{"compound": "Nb2VMo2ReAl2", "space_group": "C2, no. 5", "system": "wavelength: 633, thickness: 10", "method": "r2SCAN, from the optical spectrum", "free-carrier plasma energy [eV]": 2.61}
{"compound": "I-42m Zr3GeO8(103) on P-4m2 AlInP2(100) [zincblende (110)]", "method": "r2SCAN+rVV10", "work of separation [J/m2]": 1.30, "shortest film–substrate distance [Å]": 1.61, "interface dipole barrier [eV]": -0.14}
{"compound": "Pb2CdI6", "space_group": "P-31m, no. 162", "system": "at 300 K", "method": "r2SCAN+rVV10", "lattice thermal conductivity [W m⁻¹ K⁻¹]": 0.64, "isotopically pure lattice thermal conductivity [W m⁻¹ K⁻¹]": 0.64, "polycrystalline lattice thermal conductivity (100 nm grain size) [W m⁻¹ K⁻¹]": 0.51, "phonon thermal diffusivity [mm²/s]": 0.64, "volumetric heat capacity at constant volume [MJ/(m³ K)]": 1.01, "specific-heat-weighted anharmonic phonon linewidth in percent of frequency": 7.5}
{"compound": "TiNb3CrN5", "space_group": "Imm2, no. 44", "method": "r2SCAN", "unit-cell parameter a [Å]": 3.058, "b [Å]": 4.328, "lattice constant c [Å]": 15.41, "ρ [g/cc]": 7.304, "average nearest-neighbor distance [Å]": 2.137}
{"compound": "CsBi3Se5", "space_group": "Pnma, no. 62", "system": "on the r2SCAN+rVV10 structure", "method": "r2SCAN0", "theoretical Eg [eV]": 2.2}
{"compound": "Ba2LuAuO6", "space_group": "Fm-3m", "method": "r2SCAN", "theoretical Eg [eV]": 1.9}
{"compound": "HfTaSnSe6", "space_group": "Cm, no. 8", "system": "neutral V_Se (next to 2 Hf and 1 Ta), 27-atom cell, from the pure elements", "method": "MACE-MPA-0 (machine-learned potential)", "remark": "doubtful: it includes the strain energy of another functional's geometry", "energy of formation [eV]": 2.1}
{"compound": "RbCuInBr6", "space_group": "P1, no. 1", "method": "r2SCAN+rVV10", "energy separation to the next valence band of the same spin [eV]": 0.15}
{"compound": "La2Pt3In5", "space_group": "Cmc21", "method": "r2SCAN", "average La Bader charge [e]": 1.52, "average Pt Bader charge [e]": -1.50, "average In Bader charge [e]": 0.29}
{"compound": "BaCo(PO4)F", "space_group": "P212121", "method": "r2SCAN+U", "shortest P–O distance [Å]": 1.53, "shortest Co–O distance [Å]": 2.00, "shortest Co–F distance [Å]": 2.02, "shortest Ba–F distance [Å]": 2.64}
{"compound": "SrGe(BO3)2", "space_group": "R-3, no. 148", "method": "r2SCAN", "bulk modulus B [GPa]": 122}
{"compound": "Y2W2Ge2C", "space_group": "C2/m, no. 12", "method": "r2SCAN", "magnitude of the Ge quadrupole coupling constant [MHz]": 41.7, "Ge NQR frequency ν_NQR (highest line) [MHz]": 6.81, "Vzz at the C nucleus [×10²¹ V/m²]": -3.29, "electric field gradient asymmetry η at the carbon nucleus": 0.44}
{"compound": "FeAl4O7", "space_group": "Cmcm, no. 63", "method": "r2SCAN+U", "energy above the ground-state hull [meV per atom]": 81, "ρ [g/cc]": 3.34}
{"compound": "BiTeO4", "space_group": "C2, no. 5", "method": "r2SCAN shifted to the HSE06 gap", "refractive index for 589 nm light polarised parallel to the b-axis": 2.28, "refractive index along the c axis at 589 nm": 2.29, "index of refraction for 589 nm light polarized perpendicular to the bc-plane": 2.40}
{"compound": "Ni3Si5P", "space_group": "P3m1, no. 156", "method": "r2SCAN", "ΔHf [eV/atom]": -0.3}
{"compound": "GeWF6", "space_group": "R-3, no. 148", "method": "r2SCAN+U and HSE06", "remark": "has imaginary modes", "electronic part of the relative permittivity (εel)": 2.78, "ε_ionic": 31.1, "RI": 1.67, "refractive index anisotropy (Δn)": 0.057, "below-gap reflectance": 0.063, "electronic part of the polarisability (αel) [Å³ per formula unit]": 10.7}